| crystal | symmetry | functional | remark | result |
|---|---|---|---|---|
| HfWO4 | P21/c | r²SCAN | - | unit cell volume 813.6 Å³; number of atoms in the cell 72 |
| WZrO5 | Amm2, No. 38 | PET-OMAD-S (machine-learned potential) | - | volume of the conventional unit cell 198.8 Å³; number of atoms in the cell 14 |
| α-zirconium | P63/mmc, No. 194 | WC | - | unit cell volume (2 atoms) 44.89 Å³ |
| Pd3B | P6322, No. 182 | r²SCAN | - | volume of the conventional unit cell (8 atoms) 106.2 Å³ |
| PtNiSiGe | P4mm | PET-OMat-S (machine-learned potential) | - | cell volume (4 atoms) 56.46 Å³ |
| Sr2CaWO6 | Pmmn | r²SCAN | - | cell volume 285.0 Å³; number of formula units Z 2 |
| TlPu2O6 | P-31m | r²SCAN | - | conventional cell volume (9 atoms) 132.2 Å³ |
| NiRhMo2 | Pmmm, No. 47 | DFT-LDA | - | cell volume (4 atoms) 52.94 Å³; volume per atom 13.24 Å³ |
| NiW2Ta3 | Cmmm, No. 65 | r²SCAN | - | volume of the unit cell 193.6 Å³; number of atoms in the cell 12 |
| Zr2SSe3 | Pmn21, No. 31 | PET-MAD-S 1.6+D3(BJ) (machine-learned potential) | - | unit cell volume 300.8 Å³; number of atoms in the cell 12; volume per atom 25.07 Å³ |
| ZnPt12Mg3 | P4/mmm, No. 123 | r²SCAN | - | unit cell volume 241.1 Å³; number of atoms in the cell 16 |
| DyNdS3 | Pnma, No. 62 | r²SCAN | - | conventional cell volume (20 atoms) 453.8 Å³; volume per atom 22.69 Å³ |
| BiTaK2Se6 | R3, No. 146 | PET-OMat-S (machine-learned potential) | doubtful: the cells may differ in a second way, such as a distortion that only some of them made, so their differences needn't come from the stated change | unit cell volume (hexagonal axes, Z = 3) 928.0 Å³ |
| HgMgLi2F6 | R3, No. 146 | PET-MAD-S 1.6 (machine-learned potential) | - | unit cell volume (hexagonal axes, 30 atoms) 330.9 Å³ |
| InGaAl2P4 | P3m1 | r²SCAN | - | unit cell volume 173.7 Å³; number of formula units Z 1; volume per atom 21.72 Å³ |
| CaSr3O4 | Pm-3m, No. 221 | r²SCAN | - | conventional cell volume 131.3 Å³; number of formula units Z 1 |
| C2H4Sb4 | P21/c, No. 14 | rVV10 | - | unit cell volume 739.9 Å³; number of atoms in the cell 40 |
| Zr2O | P42/mnm, No. 136 | DFT-LDA | - | unit cell volume (6 atoms) 91.46 Å³ |
| ZnMgH3F | Amm2, No. 38 | PET-MAD-S 1.6 (machine-learned potential) | - | volume of the conventional unit cell (12 atoms) 118.6 Å³ |
| mercuric fluoride (HgF2) | Fm-3m, No. 225 | HSE06+D3 | - | volume of the unit cell (12 atoms) 168.8 Å³ |
| MgTa2Se6 | Imm2 | MACE-MPA-0 (machine-learned potential) | - | cell volume (Z = 2) 447.6 Å³ |
| BiAg3 | Pmmn, No. 59 | r²SCAN | - | unit-cell volume (Z = 2) 165.1 Å³ |
| Y2Ga2Sn2N | I4/mmm | r²SCAN | - | unit-cell volume 301.1 Å³; number of formula units Z 2 |
| Zn2PI | R3m, No. 160 | SevenNet-0+D3(BJ) (machine-learned potential) | - | unit-cell volume (hexagonal axes) 308.9 Å³; number of atoms in the cell 12; volume per atom 25.74 Å³ |
| Sn3CuBa | I4mm, No. 107 | DFT-LDA | - | unit cell volume (10 atoms) 254.8 Å³ |
| CuYSi | P-6m2, No. 187 | SevenNet-l3i5 (machine-learned potential) | - | cell volume V 57.04 Å³; number of atoms in the cell 3; volume per atom 19.01 Å³ |
| Se | P3121 | PBE+D3 | - | cell volume V (3 atoms) 77.23 Å³; volume per atom 25.74 Å³ |
| InSbTe3 | R-3m, No. 166 | r2SCAN+rVV10 | - | volume of the conventional unit cell (hexagonal axes) 967.5 Å³; number of formula units Z 6; volume per atom 32.25 Å³ |
| HfNbO4 | P-4m2 | PET-MAD-S 1.6 (machine-learned potential) | - | unit cell volume (Z = 1) 64.58 Å³; volume per atom 10.76 Å³ |
| PdCs2I6 | Fm-3m, No. 225 | r2SCAN+rVV10 | - | unit cell volume 1439 Å³; number of atoms in the cell 36 |
| Y2Si3 | Fdd2, No. 43 | PET-OMAD-S (machine-learned potential) | - | cell volume (Z = 8) 757.9 Å³; volume per atom 18.95 Å³ |
| Zr3NbN4 | Pm-3m | r²SCAN | - | cell volume V 93.73 Å³; number of atoms in the cell 8 |